r²SCAN run on film of amorphous Si0.8In0.2O1.9 on Si (remark: a learned potential made the glass; this method failed its lab check) finished: density of the dielectric = 2.867 g/cc, gate dielectric optical permittivity ε_opt = 2.352
r2SCAN+rVV10 run on C2/m Al2O3(100)/P4/nmm NdSF(001) interface finished: W_sep = 0.33 J m⁻², minimum interfacial distance = 3.04 Å, interfacial dipole energy = 0.29 eV
r2SCAN+rVV10 run on Pm-3m Sc3InN(100) on C2/m As2Te3(201) finished: minimum interfacial distance = 2.61 Å, interfacial dipole energy = -1.32 eV
r²SCAN run on V6Mo5Cr (No. 65) finished: Fermi-level density of states = 0.62 per eV per atom
r2SCAN shifted to the HSE06 gap run on NaCuHf2Se5 (No. 63) finished: index of refraction for a-polarized light (589 nm) = 3.38, b-axis refractive index at 589 nm = 2.89, c-axis refractive index at 589 nm = 3.58
r²SCAN run on Ca2RuNbO6 (No. 11) finished: per-atom electron population of the occupied Ru(4d) states = 6.3, DOS-weighted average of E − E_F over occupied Ru 4d states = -2.97 eV, per-atom electron population of the occupied Nb(4d) states = 2.6, DOS-weighted average of E − E_F over occupied Nb 4d states = -6.28 eV, per-atom electron population of the occupied O(2p) states = 5.0, DOS-weighted average of E − E_F over occupied O 2p states = -4.93 eV
r2SCAN+rVV10 shifted to the HSE06 gap run on Na3NbSe4 (No. 215) finished: long-wavelength refractive index = 1.83, ion-clamped dielectric constant = 3.34, n at 589 nm = 1.94, Abbe number = 8.4, photon energy hν at the 1 per micron onset of direct absorption = 3.42 eV, calculated onset energy in excess of the band gap E_g = 0.19 eV
r²SCAN run on Y6Rh5Zn (No. 71) finished: perceptual lightness L* = 71, a* = 11, CIELAB b* = 6, chroma C* = 13